[r2SCAN with HSE06 band edges] PbTiO3 [C2/c], O vacancy, site 8f at 0.1 0.32 0.42 (remark: further charges may be stable): lattice reorganization energy λ (h⁺ capture, initial q = 0) = 0.78 eV, mean energy of the phonons coupled to hole capture by a centre of charge 0 = 42 meV, lower-bound Huang-Rhys factor for capture of a hole by the defect with charge 0 = 18.4, classical NMP hole-capture barrier (initial charge state 0) = 1.43 eV, emission peak energy for radiative hole capture in charge state 0 = 2.11 eV, emission linewidth at room temperature for hole capture by the 0 charge state = 0.52 eV
[r2SCAN with HSE06 band edges] AgPbAsS3 [#14], S monovacancy (V_{S}), site multiplicity 4, Wyckoff letter e, coordinates 0.28 0.05 0.16 (remark: further charges may be stable): relaxation energy E_rel (electron capture, initial charge +2) = 0.49 eV, mean phonon energy ħω for electron capture at q = +2 = 17 meV, lower-bound estimate of the Huang–Rhys parameter S for electron trapping in charge state +2 = 28.1
[r2SCAN+rVV10 with HSE06 band edges] As2TeSe2 [#12], Ge substituting for As (Ge_{As}), Wyckoff site 4i, x = 0.3, y = 0, z = 0.86 (remark: The perfect crystal gains by a distortion that a defect or a carrier set off in another calculation, so it is probably unstable at 0 K, and these numbers are for the undistorted form): relaxation energy E_rel (electron capture, initial charge 0) = 0.21 eV, mean phonon energy ħω for electron capture at q = 0 = 19 meV, lower-bound estimate of the Huang–Rhys parameter S for electron trapping in charge state 0 = 11.4
[DD-RSH-CAM] ceria (CeO2) [#225], C substituting for O (C_{O}) (remark: further charges may be stable): lattice reorganization energy λ (h⁺ capture, initial q = -1) = 0.78 eV, mean energy of the phonons coupled to hole capture by a centre of charge -1 = 48 meV, lower-bound Huang-Rhys factor for capture of a hole by the defect with charge -1 = 16.1, classical NMP hole-capture barrier (initial charge state -1) = 1.82 eV, emission peak energy for radiative hole capture in charge state -1 = 2.38 eV